When a LuRh gate electrode on a-Al2O3 is calculated with r2SCAN with HSE06 band edges (remark: a learned potential made the glass; doubtful), the Schottky barrier to the valence band is 4.688 eV.
When hexagonal intermetallic Y3CrAl3Sn2 (P-62m, hexagonal) is calculated with r²SCAN, the modulus of rigidity (G) is 54.7 GPa, the tensile modulus is 132 GPa, the ν is 0.21, the density is 5.28 g/cm^3, the B is 75.9 GPa and the elastic anisotropy index Aᵁ is 0.20.
We ran SevenNet-l3i5 (machine-learned potential) on tetragonal Sr2SiGeN4 (I-4, tetragonal) and found that its enthalpy of formation is -0.87 eV atom⁻¹.
When tetragonal intermetallic Nd2Cu2Cd (P4/mbm, tetragonal) is calculated with r²SCAN, the enthalpy of formation is -0.26 eV atom⁻¹.
When orthorhombic titanium nickel phosphide TiNiP2 (Pnma, orthorhombic) is calculated with HSE06, the calculated energy band gap is 0.00 eV.
When tetragonal sodium ytterbium copper fluoride NaYbCu2F8 (I422, tetragonal) is calculated with r2SCAN shifted to the HSE06 gap, the lowest photon energy with direct absorption coefficient α_dir ≥ 1 μm⁻¹ is 5.50 eV, the calculated blueshift of the absorption onset from the bandgap is 0.27 eV, the lowest photon energy with direct absorption coefficient α_dir ≥ 10 μm⁻¹ is 5.52 eV, the optical absorption coefficient for vertical transitions at a wavelength of 589 nm is 0.00 per μm and the ideal solar cell efficiency for a 0.5 μm thick absorber with direct absorption only is 0.0 %.
When monolayer PtTeS stacked on monolayer MoTeS is calculated with r2SCAN+rVV10, the areal binding energy is 16.9 meV/Å^2, the interfacial distance is 3.22 angstrom and the interfacial dipole step ΔV is 0.124 eV.
We ran r²SCAN on a defect pair of a vacant selenium site and oxygen incorporated on the selenium sublattice in 2H-WSe2 (P6_3/mmc, hexagonal) and found that its (1−/0) CTL above the VBM is 0.96 eV.
When cubic calcium indium selenide CaIn2Se4 (Fd-3m, cubic) is calculated with GGA-PBEsol, the electron effective mass m* is 0.14 m_0.
When a (010) slab of orthorhombic intermetallic Sc2IrCoGa4 (Amm2, orthorhombic) (4.1 Å slab) is calculated with HSE06 (remark: doubtful: it includes the strain energy of another functional's geometry), the specific surface energy is 1.71 J/m^2.
We ran r²SCAN on cubic Ca3SbP (Pm-3m, cubic) and found that its bulk elastic modulus is 41 GPa.
We ran rev-vdW-DF2 on ZrPt2SSe5 (P3m1) (on the lattice of VPt2SSe5) and found that its density of states within about 0.2 eV of the Fermi energy is 0.170 states/eV per atom.
When aluminum on the gallium site in cubic gallium aluminum nitride Ga3AlN4 (P-43m, cubic) (Δμ at the growth limit of lowest defect ΔHf) is calculated with r2SCAN with HSE06 band edges, the midgap formation energy is -0.03 eV.
We ran LDA on the (110) surface of RhCu (I41/amd) (11.7 Å film) and found that its calculated energy band gap is 0.00 eV.
When rhombohedral Ga4AlBN6 (R3, rhombohedral) (at 4 GPa) is calculated with HSE06, the calculated energy band gap is 4.23 eV.
We ran r²SCAN on monoclinic americium tantalum oxide Am5Ta2O12 (C2/m, monoclinic) and found that its calculated energy band gap is 0.00 eV.